Calculated properties

compound	space group	method	remark	result
MoWSe4	P-3m1	GFN1-xTB (tight binding)	doubtful: it relaxed to a cell whose proportions differ from the given one's by over 8%	unit cell volume 231.9 Å³; number of formula units Z 2
Sr₂(CN₂)Br₂	No. 12	r2SCAN	-	unit cell volume 323.1 Å³; number of formula units Z 2; volume per atom 23.08 Å³
NaNbWO₆	No. 74	HSE06	-	unit cell volume 548.3 Å³; number of formula units Z 4
tin disulfide	No. 227	PBEsol	-	unit cell volume 1111 Å³; number of formula units Z 16
ScGaN2	P4/mmm	LDA	-	unit cell volume 40.83 Å³; number of formula units Z 1
PbMgS₂	No. 166	PET-MAD-S 1.6 (machine-learned potential)	-	unit cell volume (hexagonal axes, Z = 3) 264.9 Å³
Sr₃Zr₂O₇	No. 139	MACE-MPA-0 (machine-learned potential)	-	unit cell volume 370.9 Å³; number of formula units Z 2; volume per atom 15.45 Å³
Nb₂PtAl₃	No. 156	PBEsol	-	unit cell volume 97.39 Å³; number of formula units Z 1; volume per atom 16.23 Å³
SrAu₂Al₃	No. 12	r2SCAN	-	unit cell volume (36 atoms) 730.8 Å³; volume per atom 20.30 Å³
In₃Bi₃Te₂Se₄	No. 1	HSE06	-	unit cell volume (Z = 1) 389.0 Å³
PtBiTe	No. 31	r2SCAN	-	unit cell volume (Z = 2) 158.6 Å³
TiMoN₂	No. 156	PET-OMat-S (machine-learned potential)	-	unit cell volume 159.2 Å³; number of atoms in the cell 16; volume per atom 9.951 Å³
Ba3Au4Zn7	C2/m	r2SCAN	-	unit cell volume 645.1 Å³; number of atoms in the cell 28; volume per atom 23.04 Å³
delta′-LiAl₃	-	r2SCAN	-	unit cell volume (Z = 1) 64.04 Å³; volume per atom 16.01 Å³
Ag2HgSiSe4	I-42m	PBEsol	-	unit cell volume 401.8 Å³; number of atoms in the cell 16
Sr₆Y₂Al₄O₁₅	No. 13	r2SCAN	-	unit cell volume (54 atoms) 774.4 Å³